When the (1 0 0) surface plane of barium silver gold oxide Ba₄AgAuO₆ [Cmcm, No. 63] (top layer O, then O and 2 Ba) is calculated with DFT-r2SCAN, the empty surface states below conduction bottom is 0.11 eV and the tensile surface stress averaged over directions is 1.8 N/m.